We ran WC on Hf3N4 in R-3m and found that its wavenumber of the lowest-lying optical phonon at the Brillouin zone centre (negative if imaginary) is 66.90 cm⁻¹. When Ca₄Mg₃ in R3̄ is calculated with r²SCAN, the unscreened free-electron (Drude) plasma energy is 3.64 eV, the position of the lowest plasmon resonance is 9.48 eV, the plasmonic quality factor −ε1/ε2 at 633 nm is 1.5, the solar absorptivity of the opaque material is 26 %, the luminous transmittance of a 10 nm thick film is 52 % and the hyperbolic window width is 0.00 eV. We ran r²SCAN on TiP-type HfP in P6₃/mmc and found that its R at λ = 450 nm is 43 %, its R at λ = 550 nm is 52 %, its R at λ = 633 nm is 54 % and its R at λ = 650 nm is 55 %. When C2H4AlCl4Cu in Pna21 is calculated with r2SCAN with spin–orbit coupling, the spin-orbit-induced spin splitting in the valence band is 0.00 meV and the conduction-electron spin splitting is 0.00 meV.